Simulation summary

## S1 Se3 V2 [Pmm2]
rVV10 results
unit cell volume: 243.1 Å³
number of formula units Z: 2

## L21 LuAu2In
DFT (PBE) results
volume of the conventional unit cell (16 atoms): 332.9 Å³

## plutonium germanide (PuGe3) [P4/mmm]
SevenNet-0 (machine-learned potential) results
volume of the conventional unit cell (Z = 1): 71.56 Å³

## cesium sodium zinc oxide (CsNaZnO2) [C2/c]
r2SCAN+D3(BJ)-ATM results
unit cell volume (20 atoms): 326.6 Å³

## Br3 H3 O2 [P1]
optB86b-vdW results
volume of the conventional unit cell: 166.0 Å³
number of atoms in the cell: 8

## cesium scandium sulfide (CsScS2) [R-3m]
PET-OMat-S (machine-learned potential) results
volume of the unit cell (hexagonal axes): 315.1 Å³
number of formula units Z: 3

## In4 S1 Se3 [P63mc]
r2SCAN+rVV10 results
unit cell volume: 459.2 Å³
number of formula units Z: 2

## Cd4 S1 Te3 [Pmm2]
r2SCANh results
volume of the conventional unit cell: 258.6 Å³
number of formula units Z: 1

## Ag2GaBTe3Se [P1]
PBEsol+D3 results
cell volume (Z = 1): 197.9 Å³

## Ca1 Cl2 Cs1 H1 [P4/mmm]
hybrid DFT (HSE06) results
unit cell volume (5 atoms): 139.3 Å³
volume per atom: 27.85 Å³

## Ga1 La1 O6 Te1 [P312]
r2SCANh results
cell volume: 119.5 Å³
number of formula units Z: 1

## Bi3 Ge1 Sb1 Te7 [P3m1]
r2SCAN+rVV10 results
volume of the conventional unit cell: 396.2 Å³
number of formula units Z: 1

## TaNbW2 [Fm-3m]
DFT (r2SCAN) results
unit cell volume: 269.5 Å³
number of atoms in the cell: 16
volume per atom: 16.84 Å³

## CaSc5Mn3 intermetallic [P1]
DFT (r2SCAN) results
volume of the conventional unit cell (36 atoms): 872.3 Å³

## potassium lithium silver fluoride (KLiAgF6) [P-31c]
DFT (r2SCAN) results
cell volume V (18 atoms): 274.8 Å³

## potassium germanium trichloride (KGeCl3) [P212121]
r2SCAN+rVV10 results
unit cell volume (20 atoms): 539.0 Å³